At the r2SCAN+rVV10 level, CdBeSi₂N₄ [Pmn2₁, #31] shows a unit cell volume (Z = 2) of 159.7 Å³ and a volume per atom of 9.980 Å³.
At the SevenNet-l3i5+D3(BJ) (machine-learned potential) level, Zn₃In₂Te₆ [P3m1, #156] shows a unit cell volume of 338.7 Å³ and a number of atoms in the cell of 11.
At the r2SCAN level, As2O5Te [C2/c] shows a unit cell volume of 569.3 Å³, a number of atoms in the cell of 32 and a volume per atom of 17.79 Å³.
At the LDA level, BaZn2Al [R-3m] shows a unit cell volume (hexagonal axes, 12 atoms) of 275.6 Å³.
According to r2SCAN, Ba₂SrV₃O₉ [P3̄m1, #164] has a unit cell volume of 178.6 Å³ and a number of atoms in the cell of 15.
At the r2SCAN+SOC level, ZnHg₂Cu₃ [P3̄m1, #164] shows a unit cell volume of 89.36 Å³, a number of atoms in the cell of 6 and a volume per atom of 14.89 Å³.
At the r2SCAN+D3 level, Hg₃Te₂I₂ [I2₁3, #199] shows a unit cell volume (Z = 4) of 1007 Å³.
At the r2SCAN level, ErPdSb [F-43m] shows a unit cell volume of 277.1 Å³ and a number of formula units Z of 4.
At the r2SCAN+D4 level, Ta₂Te₃ [C2/m, #12] shows a unit cell volume (Z = 4) of 536.8 Å³.
According to PBEsol, SbTeI [C2/m, #12] has a unit cell volume (12 atoms) of 412.6 Å³.
According to Stillinger-Weber (force field), CdZn₄Se₄Te [Imm2, #44] has a unit cell volume of 496.3 Å³, a number of formula units Z of 2 and a volume per atom of 24.82 Å³.
At the PBEsol level, Lu₂CoCuO₆ [R3̄, #148] shows a unit cell volume (hexagonal axes) of 308.0 Å³, a number of atoms in the cell of 30 and a volume per atom of 10.27 Å³.
According to r2SCAN+U, NiThF6 [Fm-3m] has a unit cell volume of 606.7 Å³, a number of atoms in the cell of 32 and a volume per atom of 18.96 Å³.
According to LDA, RhCuAl₂ [P4/mmm, #123] has a unit cell volume (Z = 1) of 51.04 Å³ and a volume per atom of 12.76 Å³.
According to HSE06, PtGe [P4/nmm] has a unit cell volume (Z = 2) of 63.31 Å³.
At the r2SCAN level, BaCaTiO₄ [P2₁/c, #14] shows a unit cell volume of 449.7 Å³ and a number of atoms in the cell of 28.